Simulation summary

Na3Pr2TmSe6 [C2/m] / r2SCAN+rVV10 / energy separation ΔE to the next valence band 0.00 eV
C16H12N2O4S [P-1] / r2SCAN+rVV10 / energy separation ΔE to the next valence band 0.03 eV
BeGeSb2 [I-42d] / r2SCAN+rVV10 / energy separation ΔE to the next valence band 0.00 eV
C13H16Ru [P-1] / r2SCAN+rVV10 / energy separation ΔE to the next valence band 0.00 eV
CsLiBaP2O7 [P21/c] / r²SCAN / energy separation ΔE to the next valence band 0.00 eV
H2SO4 [C2/c] / r2SCAN+rVV10 / energy separation ΔE to the next valence band 0.00 eV
PbSO3 [P21/m] / r²SCAN / energy separation ΔE to the next valence band 0.29 eV
Cs2SrNb2O7 [C2/m] / r²SCAN / energy separation ΔE to the next valence band 0.00 eV